DFT results

r2SCAN+U predicts that Sc3MoO6 [R-3] has a net magnetic moment of 0.00 μB/atom.

r²SCAN predicts that RaLaMgRuO6 [I-4] has a net magnetic moment of 0.00 μB/atom.